## ZnAlPS(11-20) [R3m]
DFT-r2SCAN results
surface ionization energy: 6.07 eV